Computed values

At the r2SCAN+DMFT at 600 K with no U on the anions level, YRu2O6 [P-31m] (remark: as a metal, which may be false) shows a DMFT-calculated visible light transmission (VLT) through a 10 nm layer of 77.8 % and an energy gap of the paramagnetic phase in the DMFT optical-response calculation of 0.0 eV.